Simulation summary

Cs5Pr3Te7 [P2/m, No. 10]
functional: PBE
unit cell volume: 713.7 Å³
number of atoms in the cell: 15

Sr2CdBr6 [P-3, No. 147]
functional: r2SCAN+rVV10
unit-cell volume: 257.7 Å³
number of atoms in the cell: 9

Ba2Sr3O5 [P-3m1]
functional: r2SCAN
cell volume: 369.2 Å³
number of formula units Z: 2

Sc4RuNi2Zn [R-3m, No. 166]
functional: MACE-MPA-0 (machine-learned potential)
cell volume V (hexagonal axes, Z = 3): 402.8 Å³

CoPtF6 [R-3, No. 148]
functional: r2SCAN+U
unit cell volume (hexagonal axes): 295.9 Å³
number of atoms in the cell: 24

In2AlAs3 [P63mc, No. 186]
functional: PBEsol
volume of the conventional unit cell (12 atoms): 315.5 Å³

LaAlSc2O6 [P-3m1, No. 164]
functional: PBEsol
volume of the conventional unit cell (10 atoms): 129.6 Å³
volume per atom: 12.96 Å³

Cu3Ga3Te4Se2 [C2]
functional: r2SCAN
volume of the conventional unit cell (Z = 4): 1220 Å³
volume per atom: 25.41 Å³

Li2SrGeO4 [Pc, No. 7]
functional: HSE06
volume of the conventional unit cell: 221.4 Å³
number of formula units Z: 2

Ni5Pt6 [P1, No. 1]
functional: r2SCAN
volume of the unit cell: 148.5 Å³
number of formula units Z: 1
volume per atom: 13.50 Å³

Ba2ZnSi [R3m]
functional: PBEsol
unit cell volume (hexagonal axes): 422.5 Å³
number of atoms in the cell: 12
volume per atom: 35.21 Å³

Ba2Fe2OS2F2 [I4/mmm, No. 139]
functional: PBEsol
volume of the unit cell (18 atoms): 307.9 Å³